Simulation summary

Task: estimate the r2SCAN+U+rVV10 shifted to the HSE06 gap result for orthorhombic FeBrCl2 (Imma).
Answer: computed absorption onset relative to the band gap 0.00 eV, E_onset (direct absorption, α = 10/μm) 1.96 eV, direct contribution to the absorption coefficient at 589 nm 11 per μm and photovoltaic efficiency limit of a 0.5 μm film from direct optical transitions 27.7 %